With PET-MAD, we obtain for the (001) surface plane of Ni3CoB4 (Amm2) a transition-state energy for splitting H2O by a learned potential, which relaxed the structures of 0.69 eV, an adsorption energy of whole H2O by a learned potential, which relaxed the structures of -0.53 eV and an energy of H2O's fragments side by side by a learned potential, which relaxed the structures of 0.02 eV.